When K2NpBr6 (P-31m) is calculated with r²SCAN+rVV10, the magnetization is 0.10 T.
We ran r²SCAN+U on Rb3Ac3PuO8 (R-3m) and found that its magnetization is 0.14 T.
We ran r²SCAN on Ba6RhPd2 (Pnnm) and found that its magnetization is 0.009 T and its Fermi-level spin polarization is -13 %.
When CsCrPuO6 (Imma) is calculated with r²SCAN+U, the magnetization is 0.25 T and the Fermi-level spin polarization is 100 %.
When Bi2V3(PO4)6 (P1) is calculated with r²SCAN+U, the magnetization is 0.076 T.
When C18H20B2F6MnN12Sb (P-1) is calculated with r²SCAN+rVV10, the magnetization is 0.039 T.
When La4CoPd (C2/c) is calculated with r²SCAN, the magnetization is 0.015 T and the Fermi-level spin polarization is 2 %.
We ran r²SCAN+U on Y2UPuO8 (Pmmm) and found that its magnetization is 0.31 T.
We ran r²SCAN on BaSr2CaNi (P4/mmm) and found that its magnetization is 0.025 T and its Fermi-level spin polarization is -47 %.
When LiFe6Ge5 (R-3m) is calculated with r²SCAN, the magnetization is 0.015 T and the Fermi-level spin polarization is -10 %.
We ran r²SCAN on Fe2Co5 (P-1) and found that its magnetization is 2.26 T and its Fermi-level spin polarization is -65 %.
When Cs4Ce3YS8 (R-3m) is calculated with r²SCAN+rVV10, the magnetization is 0.024 T.